Computed values

r2SCAN+rVV10 predicts that potassium iridium chloride (KIrCl$_6$) (C2/c) has an electron effective mass for density of states calculations of 11 m_0, an effective density of states for electrons at T = 300 K of 8.7e+20 per cm³, a splitting between the lowest CB and the next like-spin CB of 0.00 eV, an effective hole mass of 4.7 m_0, a m$_{dh}$* of 5.6 m_0 and a VB effective density of states at 300 K of 3.3e+20 per cm³.

r2SCAN+rVV10 gives Y$_3$SbSe$_2$ (P$\bar{3}$m1) an E$_{form}$ of -1.83 eV atom⁻¹.

DFT-r2SCAN gives zirconium molybdenum carbide (Zr$_3$MoC$_4$) (I4/mmm) a mean atomic volume of 12.3 Å³ per atom.

r2SCAN shifted to the HSE06 gap+SOC predicts that GaAtBr (P1) has a refractive index at 589 nm in a direction 39° from the b axis of 2.39, an index of refraction at 589 nm for light polarized 37° from the c-axis of 2.66 and a refractive index at 589 nm in a direction 29° from the a axis of 2.71.